Computed values

mTASK gives a 2D slab of CdCl2-type CoCl$_{2}$ (thickness 1 layer) a surface electron affinity (EA) of 4.2 eV.